{"formula": "LiInMo2O8", "sg": "C2/c", "xc": "DFT-r2SCAN", "r2SCAN Eg w/o SOC [eV]": 3.28}